First-principles data

Compound; Space group; System; Functional; Remark; Result
Tl₃Pb₂US₆; C2/m, no. 12; -; r2SCAN+rVV10; -; "energy above hull 0.0 meV/atom; cohesive energy 4.06 eV/atom; density 7.41 g/cm³; formation energy with spin-orbit coupling -0.840 eV/atom"
non-crystalline Zr₃₃.₃₃O₆₆.₆₇; -; selenium substitutional on zirconium, site-averaged; HSE06 hybrid DFT; "this method failed its lab check; a learned potential made the glass"; "transition level above valence band (+2/0) 1.53 eV; transition level below conduction band (+2/0) 3.68 eV"
non-crystalline Si₅₇C₈H₃₅ (2.213 g/cm3); -; -; r2SCAN+rVV10; "a learned potential made the glass; the alloy has partly unmixed"; "Cahill-Pohl minimum thermal conductivity at 300 K 1.2 W/(m K); Cahill-Pohl minimum thermal conductivity at high temperature 1.6 W/(m K); longitudinal speed of sound 7.40 km/s; transverse speed of sound 4.03 km/s"
Sc₃AlO; Pm3̄m, no. 221; (111) face, Sc₃Al-terminated, with O beneath; r2SCAN meta-GGA; -; work function 3.84 eV
Ca[B(OH)₄]₂; P1̄, no. 2; -; r2SCAN+rVV10; -; "layer thickness between outermost nuclei 5.71 Å; layer spacing in the crystal 6.07 Å; shortest contact between layers 1.71 Å"
C20H20N4O6S2; P-1; -; r2SCAN+rVV10; -; "mean Bader basin volume (C) 10.1 Å³; mean Bader basin volume (H) 4.8 Å³; mean Bader basin volume (O) 17.8 Å³; mean Bader basin volume (N) 15.3 Å³; mean Bader basin volume (S) 5.1 Å³"
gamma′-Ni₃Al; Pm3̄m, no. 221; (111) face; the study of adsorption in BEEF-vdW (on RPBE's structures); -; "spread of the adsorption energy of H over BEEF-vdW's ensemble 0.09 eV; spread of the adsorption energy of O over BEEF-vdW's ensemble 0.25 eV; spread of the adsorption energy of H less that of O over BEEF-vdW's ensemble 0.28 eV"
BiAlSe₃; Ama2, no. 40; -; r2SCAN+rVV10; without LO-TO splitting; top optical phonon 398 cm⁻¹
Li3HfV2Se6; C2/m; -; r2SCAN meta-GGA; -; mean electron mass 29.00 electron masses
CaAg₂Zn₉; R3̄m, no. 166; -; r2SCAN meta-GGA; -; "interband ε2 (3 eV) 16; interband ε2 (5 eV) 3.7"
MgMoO4·H2O; P-1; H vacancy, site 2i at 0.42 0.91 0.81, in the growth that favours it most; r2SCAN with HSE06 band edges; -; "formation energy with Fermi level at valence band top (charge +3) -0.04 eV; formation energy with Fermi level at valence band top (charge +2) -0.33 eV; formation energy with Fermi level at valence band top (charge +1) 0.32 eV; formation energy with Fermi level at valence band top (charge 0) 2.08 eV; formation energy with Fermi level at valence band top (charge -1) 4.36 eV"
CaAu₈In₃; R3m, no. 160; -; r2SCAN meta-GGA; -; "interband ε2 (3 eV) 11; interband ε2 (5 eV) 5.1"